EAM (force field) gives D022 TaAl3 (No. 139) a conventional cell volume of 134.7 Å³ and a number of formula units Z of 2. r²SCANh gives BiScTe3 (No. 160) a conventional cell volume (hexagonal axes, 15 atoms) of 497.1 Å³. PBE+D3 gives Mg3Sb2 (No. 164) a conventional cell volume of 126.3 Å³ and a number of formula units Z of 1. DFT-r2SCAN gives BaPtN (No. 131) a conventional cell volume of 125.8 Å³ and a number of atoms in the cell of 6. PET-MAD-S 1.6 (machine-learned potential) gives RhPtPd2Ga2 (No. 26) a conventional cell volume of 173.1 Å³, a number of atoms in the cell of 12 and a volume per atom of 14.43 Å³. MACE-MPA-0+D3(BJ) (machine-learned potential) predicts that ordered Al0.5Ga1.5GeO5 (No. 8) has a conventional cell volume (32 atoms) of 341.3 Å³ and a volume per atom of 10.67 Å³. MACE-MPA-0 (machine-learned potential) predicts that Ta4WMo3 (C2/m) has a conventional cell volume (32 atoms) of 542.0 Å³ and a volume per atom of 16.94 Å³. DFT-r2SCAN predicts that HfTiPt6 (No. 194) has a conventional cell volume of 249.1 Å³ and a number of formula units Z of 2. DFT-r2SCAN gives Fr2TlPdF6 (No. 225) a conventional cell volume (40 atoms) of 816.4 Å³. DFT-r2SCAN predicts that Mn3Ni24Ge5 (No. 123) has a conventional cell volume of 354.6 Å³ and a number of atoms in the cell of 32. MACE-MPA-0 (machine-learned potential) predicts that ordered Cu5Al0.5In0.5 (No. 189) has a conventional cell volume (12 atoms) of 155.2 Å³ and a volume per atom of 12.93 Å³. DFT-r2SCAN predicts that RbAlSe2 (No. 15) has a conventional cell volume of 511.9 Å³ and a number of atoms in the cell of 16. DFT-r2SCAN gives Co3NiSi8 (Pm-3m) a conventional cell volume (Z = 1) of 150.8 Å³. DFT-r2SCAN gives Ca3AgHClF3 (No. 44) a conventional cell volume of 316.6 Å³ and a number of formula units Z of 2. DFT (LDA) gives Ge2Sn5Si (No. 35) a conventional cell volume of 478.1 Å³, a number of formula units Z of 2 and a volume per atom of 29.88 Å³. r²SCAN+rVV10 gives Al3V(OH)12 (P1) a conventional cell volume of 191.2 Å³ and a number of atoms in the cell of 28. DFT-r2SCAN predicts that Y2Ga2AlN5 (No. 160) has a conventional cell volume (hexagonal axes, 30 atoms) of 413.7 Å³. DFT-r2SCAN gives ordered K1.5Na1.5H2F (No. 8) a conventional cell volume of 417.3 Å³ and a number of atoms in the cell of 24. DFT-r2SCAN gives lanarkite-type Pb2O(SeO4) a conventional cell volume of 532.5 Å³ and a number of formula units Z of 4. DFT-r2SCAN gives rutile NbO2 a conventional cell volume (Z = 2) of 70.62 Å³ and a volume per atom of 11.77 Å³. DFT-PBEsol gives CdMg5O6 (No. 8) a conventional cell volume (Z = 2) of 301.1 Å³ and a volume per atom of 12.55 Å³. Stillinger-Weber (force field) gives HgZn3Se2Te2 (No. 25) a conventional cell volume of 214.2 Å³ and a number of formula units Z of 1. DFT-r2SCAN predicts that SrSc2S4 (No. 10) has a conventional cell volume (Z = 1) of 168.6 Å³ and a volume per atom of 24.08 Å³. DFT (LDA) predicts that Sc2GaN3 (P-3m1) has a conventional cell volume (6 atoms) of 62.00 Å³ and a volume per atom of 10.33 Å³. r²SCAN+rVV10 predicts that Si3As4O12 (C2) has a conventional cell volume (38 atoms) of 549.1 Å³ and a volume per atom of 14.45 Å³. PET-OMAD-S (machine-learned potential) gives NbW (No. 67) a conventional cell volume of 132.5 Å³, a number of atoms in the cell of 8 and a volume per atom of 16.56 Å³. MS-PBEl gives PtSbSe (No. 31) a conventional cell volume of 133.7 Å³, a number of formula units Z of 2 and a volume per atom of 22.28 Å³. DFT-PBEsol predicts that ZrSn2PtTe8 (No. 12) has a conventional cell volume (Z = 2) of 727.2 Å³. r²SCAN+D3(BJ)-ATM gives Pd3Rh (No. 221) a conventional cell volume of 57.95 Å³ and a number of atoms in the cell of 4. vdW-DF-cx gives chalcopyrite ZnGeP2 (I-42d) a conventional cell volume (Z = 4) of 317.4 Å³ and a volume per atom of 19.84 Å³. r²SCAN+rVV10 predicts that Ba2YCl7 (No. 14) has a conventional cell volume of 1101 Å³, a number of atoms in the cell of 40 and a volume per atom of 27.52 Å³. DFT-PBEsol gives AgHg2GaSe2S2 (No. 42) a conventional cell volume (32 atoms) of 791.7 Å³ and a volume per atom of 24.74 Å³.